the study of doping limits (r2SCAN, against HSE06's band edges) run on Cu4Si5O12 (P-421c, no. 114) finished: Fermi-level limit for hole doping, measured upward from the top of the valence band = -0.74 eV, n-type pinning energy below the CBM = 1.83 eV